Simulation summary

* AlScCs2S4 (C2/c): hybrid DFT (HSE06) cell volume (Z = 8) 1973 Å³, volume per atom 30.83 Å³
* CdAg2GeS2Te2 (Fmm2): HISS cell volume (Z = 4) 871.6 Å³
* GaCuIrTa (F-43m): DFT (r2SCAN) cell volume 233.1 Å³, number of formula units Z 4, volume per atom 14.57 Å³
* Ga3ZnSr3Si2 (P-62m): DFT (PBEsol) cell volume V 201.9 Å³, number of formula units Z 1
* ordered Ga0.5Al0.5N (P3m1): SevenNet-l3i5 (machine-learned potential) unit-cell volume (4 atoms) 44.67 Å³
* SnGeSiO6 (P2): DFT (PBEsol) unit cell volume (9 atoms) 157.4 Å³
* HfPtSe2Te2 (Pm): HSE06+D3(BJ) volume of the conventional unit cell 143.6 Å³, number of formula units Z 1
* W26S53 (Cm): r2SCAN+D4 unit cell volume 3026 Å³, number of formula units Z 2, volume per atom 19.15 Å³
* Sc4AuSeS2 (P2/m): DFT (r2SCAN) unit-cell volume 154.3 Å³, number of formula units Z 1, volume per atom 19.29 Å³
* AlHf3C (Cmcm): PET-OMat-S (machine-learned potential) volume of the unit cell (Z = 4) 348.1 Å³
* Sc2TaNbN4O2 (Amm2): DFT (r2SCAN) unit-cell volume (20 atoms) 327.3 Å³
* AlNa2F5 (P4/mmm): DFT (LDA) unit cell volume (Z = 1) 97.81 Å³
* VCoSi2 (P4/nmm): hybrid DFT (HSE06) volume of the unit cell 95.83 Å³, number of formula units Z 2, volume per atom 11.98 Å³
* ScGa2N3 (Immm): PET-OMat-S (machine-learned potential) cell volume (12 atoms) 125.3 Å³
* Zn4CdTe5 (I-4m2): DFT (PBE) unit-cell volume 630.4 Å³, number of formula units Z 2, volume per atom 31.52 Å³
* Mn7Cu4O16 (C2/m): hybrid DFT (HSE06) volume of the conventional unit cell (Z = 2) 563.8 Å³
* MnO5S (P-1): r2SCAN+U unit-cell volume 163.0 Å³, number of atoms in the cell 14
* LiBSe2 (I-42d): SevenNet-0+D3(BJ) (machine-learned potential) unit cell volume 279.1 Å³, number of formula units Z 4
* InGa2N2As (P3m1): DFT (PBEsol) cell volume 97.21 Å³, number of formula units Z 1, volume per atom 16.20 Å³
* Ca8N (Fm-3m): DFT (r2SCAN) unit cell volume (Z = 4) 1285 Å³
* zircon-type CrEuO4: MACE-MPA-0 (machine-learned potential) conventional cell volume 359.1 Å³, number of atoms in the cell 24, volume per atom 14.96 Å³
* InPd (Pm-3m): DFT (r2SCAN) unit cell volume 35.04 Å³, number of atoms in the cell 2
* CsNaBi3F11 (P1): DFT (PBE) cell volume (Z = 1) 307.5 Å³
* Ir3Ti2La (P4/mmm): PET-MAD-S 1.6 (machine-learned potential) volume of the conventional unit cell 104.2 Å³, number of formula units Z 1
* Fe6TiGe6 (Immm): DFT (PBEsol) cell volume V (26 atoms) 334.4 Å³
* ordered Ga0.625Al0.375N (Cm): PET-OMat-S (machine-learned potential) volume of the unit cell (32 atoms) 362.4 Å³
* SrPdZn2In (Imm2): DFT (PBEsol) unit cell volume 212.4 Å³, number of formula units Z 2
* ordered Ba0.5Ca0.5Mg2As2 (P2/m): PBE+D3 cell volume 249.8 Å³, number of atoms in the cell 10, volume per atom 24.98 Å³
* ZrNiBC (P4/nmm): DFT (r2SCAN) unit cell volume 85.28 Å³, number of atoms in the cell 8
* Ti2BiAlO6 (P4/mmm): DFT (PBEsol) unit cell volume (Z = 1) 117.2 Å³
* In3Cu2Sr (Cmcm): DFT (r2SCAN) volume of the unit cell (Z = 4) 536.2 Å³
* SnGe4C (I-4m2): hybrid DFT (HSE06) conventional cell volume (12 atoms) 246.1 Å³, volume per atom 20.51 Å³